{"compound": "sodium cerium titanium selenide Na3CeTi2Se6", "space_group": "C2/m, No. 12", "method": "r2SCAN meta-GGA", "volume [Å³ per atom]": 23.7}
{"compound": "barium hafnium oxide Ba4Hf3O10", "space_group": "I4/mmm, No. 139", "method": "r2SCAN meta-GGA", "volume [Å³ per atom]": 15.5}
{"compound": "FrAsS3", "space_group": "Immm, No. 71", "method": "r2SCAN+rVV10", "volume [Å³ per atom]": 31.7}
{"compound": "ordered In0.6Al0.4As0.6Sb0.4", "space_group": "R3m, No. 160", "method": "r2SCAN meta-GGA", "volume [Å³ per atom]": 28.8}
{"compound": "copper cadmium gallium telluride CuCd2GaTe4", "space_group": "I-42m, No. 121", "method": "r2SCAN+rVV10", "volume [Å³ per atom]": 30.6}
{"compound": "Y-Sc-Cu-Ga compound YScCu2Ga2", "space_group": "P-3m1, No. 164", "system": "at 3 GPa", "method": "DFT-LDA", "volume [Å³ per atom]": 16.3}
{"compound": "ordered Ge0.125Si0.875", "space_group": "P-43m, No. 215", "method": "r2SCAN+rVV10", "volume [Å³ per atom]": 20.3}
{"compound": "Nb6MoCo", "space_group": "I4/mmm", "method": "r2SCAN meta-GGA", "volume [Å³ per atom]": 16.9}
{"compound": "tin tungsten oxide Sn3WO6", "space_group": "P1, No. 1", "method": "r2SCAN meta-GGA", "volume [Å³ per atom]": 22.0}
{"compound": "Mo4InB2P", "space_group": "P-6m2, No. 187", "method": "r2SCAN+D3(BJ)+SOC", "volume [Å³ per atom]": 13.7}
{"compound": "lutetium aluminum silicide LuAl2Si2", "space_group": "P-3m1, No. 164", "method": "DFT (PBEsol)", "volume [Å³ per atom]": 18.9}
{"compound": "ordered Na0.5Li0.5NbS2", "space_group": "P-3m1, No. 164", "method": "PET-OMAD-S (machine-learned potential)", "volume [Å³ per atom]": 16.4}